MgPt6Ga8 (space group R-3); DFT-r2SCAN; ΔE_hull 0.0 meV per atom; cohesive energy 4.59 eV/atom; electronic density of states at the Fermi level N(E_F) 0.21 per eV per atom; γ_band 7.2 mJ/(mol K²); crystal density 11.77 g/cm³; spin-orbit-corrected formation energy per atom -0.667 eV/atom
PtPdIn (space group C2/m), +5.4% shear strain between [010] and [001]; PBEsol+DMFT; electronic specific-heat coefficient γ 2.265 mJ/(mol K²)